{"formula": "Mg2ScZr2", "sg": "I4/mmm", "xc": "r2SCAN", "unscreened plasma frequency [eV]": 3.03, "rms Fermi velocity ⟨v_F²⟩^(1/2) [×10⁵ m/s]": 2.91, "product of electrical resistivity ρ and carrier mean free path λ [×10⁻¹⁶ Ω m²]": 17.8, "smallest intraband plasma frequency [eV]": 1.54, "largest intraband plasma frequency [eV]": 3.54, "resistivity–mean free path product along the best axis [×10⁻¹⁶ Ω m²]": 12.8}
{"formula": "Au2NiPdSn6", "sg": "P2_1/c", "xc": "PBEsol", "D(E) averaged from about 0.4 eV below to about 0.4 eV above EF [states/eV per atom]": 0.408}
{"formula": "zinc metagermanate ilmenite", "case": "calculated at 600 K", "xc": "r2SCAN", "third-order force as a percentage of the second-order force for classical thermal displacements": 18, "four-phonon share of heat-carrying phonon scattering in per cent": 17, "wave-like tunneling share of κL in percent": 14}
{"formula": "ordered ScGa2.5Al0.5", "sg": "Pbam", "xc": "r2SCAN", "C11 [GPa]": 151, "C12 [GPa]": 58.9, "C13 [GPa]": 45.6, "C22 [GPa]": 152, "C23 [GPa]": 44.7, "C33 [GPa]": 159}
{"formula": "Ti4FeRh", "sg": "P4/mmm", "case": "(101) surface, 11.4 Å film", "xc": "r2SCAN+rVV10", "work function Φ [eV]": 3.39}
{"formula": "BFeH2O10P2Sr", "sg": "C2/c", "xc": "r2SCAN+U", "number of 3d electrons per iron atom in filled states": 5.6, "occupied Fe 3d band center relative to the valence band maximum [eV]": -5.78, "number of 1s electrons per hydrogen atom in filled states": 0.4, "occupied H 1s band center relative to the valence band maximum [eV]": -6.67, "number of 2p electrons per boron atom in filled states": 1.1, "occupied B 2p band center relative to the valence band maximum [eV]": -6.49}
{"formula": "AgGeInSe4", "sg": "I-4", "case": "+0.5% strain applied along the [001] axis", "xc": "r2SCAN", "lowest zone-centre optic mode frequency (negative when imaginary) [1/cm]": 45.93}
{"formula": "CuLiPd6Pt4", "sg": "I4/mmm", "xc": "r2SCAN", "lowest zone-centre optic mode frequency (negative when imaginary) [1/cm]": 59.27}
{"formula": "chalcopyrite beryllium silicon nitride", "case": "Al atom occupying a Be lattice site (Al(Be)), at the defect's most favorable μ limit", "xc": "r2SCAN with HSE06 band edges", "defect formation energy at the valence band maximum (q = +1) [eV]": -2.86, "defect formation energy at the valence band maximum (q = 0) [eV]": 1.94}
{"formula": "Al3As4Ga2InSb2", "sg": "Cm", "xc": "r2SCAN+SOC", "calculated minimum direct band gap [eV]": 0.405}
{"formula": "Br6LiRe", "sg": "C2/m", "xc": "r2SCAN+rVV10", "magnetic polarization J [T]": 0.11, "spin polarization at the Fermi level [%]": 100}
{"formula": "GeI3In", "sg": "Cmcm", "case": "Mn atom occupying an In lattice site (Mn(In)), 1 of 6 replaced", "xc": "r2SCAN", "remark": "doubtful: the moment doesn't fit the electron count, so bands are partly filled on this k-mesh", "total magnetization of the cell [μ_B]": 5, "maximum local spin moment [μ_B]": 4.545}
{"formula": "Li3Sc7Ge4Mo12S42", "sg": "P1", "case": "gap: HSE06, wavelength: 1310, height: 262", "xc": "MPB, on r2SCAN with the gap of HSE06", "minimum pitch between two waveguides at 1310 nm [nm]": 982}
{"formula": "vertical GaS/InSe heterostructure of monolayers", "xc": "r2SCAN+rVV10 with HSE06 band edges", "CBM of GaS relative to InSe [eV]": 0.527}
{"formula": "ordered WS1.5Se0.5", "sg": "Cm", "case": "free-standing 2D crystal, 1 monolayer", "xc": "rev-vdW-DF2", "orientationally averaged effective hole mass (harmonic average) [m0]": 0.442}
{"formula": "Cd3S2Te", "sg": "Fdd2", "case": "Te-on-Cd antisite defect (Te(Cd)), on the 16b lattice site at 0.02, 0.08, 0.51", "xc": "r2SCAN+rVV10 with HSE06 band edges", "300 K emission peak width (FWHM) for capture of a VBM hole by the 0 charge state [eV]": 0.30}
{"formula": "F6FeNb", "sg": "P-1", "xc": "r2SCAN+U", "Curie point Tc [K]": 52, "MFA critical temperature Tc [K]": 80, "ΘCW [K]": -41, "magnon bandwidth [meV]": 43, "spin wave stiffness D [meV Å²]": 56, "exchange stiffness A [pJ/m]": 0.58}
{"formula": "Co3NiSe8", "sg": "C2/m", "xc": "r2SCAN+rVV10", "interband contribution to ε2 at 0.5 eV": 29, "interband contribution to ε2 at 0.75 eV": 29, "interband contribution to ε2 at 1 eV": 28, "interband contribution to ε2 at 1.25 eV": 24, "interband contribution to ε2 at 1.5 eV": 21, "interband contribution to ε2 at 2 eV": 17}
{"formula": "Ag2GaScSe4", "sg": "I-4", "xc": "r2SCAN and r2SCAN+rVV10", "highest longitudinal-optic (LO) polar mode frequency [1/cm]": 308}
{"formula": "Ca2O8Ti3", "sg": "C2/m", "case": "(22-1) facet", "xc": "r2SCAN+U", "surface formation energy [J/m^2]": 1.04}
{"formula": "OSc2TiZn", "sg": "P4/mmm", "xc": "r2SCAN", "unscreened plasma frequency [eV]": 1.94, "rms Fermi velocity ⟨v_F²⟩^(1/2) [×10⁵ m/s]": 2.04, "product of electrical resistivity ρ and carrier mean free path λ [×10⁻¹⁶ Ω m²]": 29.7, "smallest intraband plasma frequency [eV]": 1.89, "largest intraband plasma frequency [eV]": 2.03, "resistivity–mean free path product along the best axis [×10⁻¹⁶ Ω m²]": 28.6}
{"formula": "Nb2O6Ti", "sg": "P321", "xc": "r2SCAN", "E_f [eV per atom]": -2.92}
{"formula": "A15 niobium metal", "xc": "WC", "D(E) averaged from about 0.2 eV below to about 0.2 eV above EF [states/eV per atom]": 1.504}
{"formula": "AgAsO4Sr", "sg": "Cmcm", "xc": "r2SCAN", "E above hull [meV per atom]": 37, "cohesive energy (E_coh) [eV per atom]": 4.51, "density [g/cc]": 5.22}
{"formula": "Ca5N5Pa", "sg": "C2/m", "xc": "r2SCAN shifted to the HSE06 gap", "refractive index in the long-wavelength limit": 2.55, "high-frequency dielectric constant ε∞": 6.50, "589 nm refractive index": 2.63, "birefringence in the long-wavelength limit": 0.154, "589 nm birefringence": 0.413, "photon energy at which the direct absorption coefficient reaches 1 μm⁻¹ [eV]": 1.24}
{"formula": "Ag3F8Ta", "sg": "C222", "xc": "r2SCAN", "r2SCAN band gap before spin-orbit correction [eV]": 2.00}
{"formula": "LaCoB4", "sg": "Pbam", "xc": "r2SCAN", "remark": "the magnetic order is undecided", "maximum magnetic moment on an individual atom [μ_B]": 1.17, "magnetic polarization J [T]": 0.19, "magnitude of the spin polarisation of the Fermi-level density of states [%]": 63, "E(lowest non-FM order) − E(FM) [meV per magnetic atom]": 0.0}
{"formula": "Cd2ClI2MgSb", "sg": "Pm", "xc": "PBEsol", "orientationally averaged effective hole mass (harmonic average) [m0]": 0.271, "Voigt–Reuss–Hill shear modulus [GPa]": 6.05, "Hill-averaged Young's modulus [GPa]": 16.25, "νH": 0.342, "vL (polycrystal) [km/s]": 2.435}
{"formula": "MoRu4Sc3", "sg": "R-3m", "xc": "r2SCAN", "product of resistivity and electron mean free path along the least favourable axis [×10⁻¹⁶ Ω m²]": 16.7}
{"formula": "Co4GeSc5", "sg": "P4/mmm", "case": "in the unit cell of Sc5Co4Sn", "xc": "HSE06", "remark": "doubtful: it relaxed to a cell whose proportions differ from the given one's by over 8%", "calculated band gap Eg [eV]": 0.00}
{"formula": "TiVGe", "sg": "I4/mmm", "case": "+1% uniaxial strain along [100], other dimensions held", "xc": "PBEsol", "lowest zone-centre optic mode frequency (negative when imaginary) [1/cm]": 130.0}
{"formula": "Ag5Ga2Zn", "sg": "Immm", "xc": "r2SCAN", "average volume per atom [Å3/atom]": 17.2}